DFT results

Within DFT (r2SCAN), hexagonal Al5W (No. 182) is found to have an upper limit of the phonon spectrum of 422 cm^-1, an arithmetic mean of the phonon frequencies of 258 cm^-1, a first-moment Debye temperature of 496 K, a widest phononic band gap of 8 cm^-1, a zero-point energy of 48.0 meV per atom and a specific heat at constant volume at 298 K of 0.409 J g⁻¹ K⁻¹.